RPBE harmonic vibrations predicts that the Rh3Cu overlayer on the Rh(111) substrate at 170 °C has a C-O stretch of atop CO of 2021 cm⁻¹.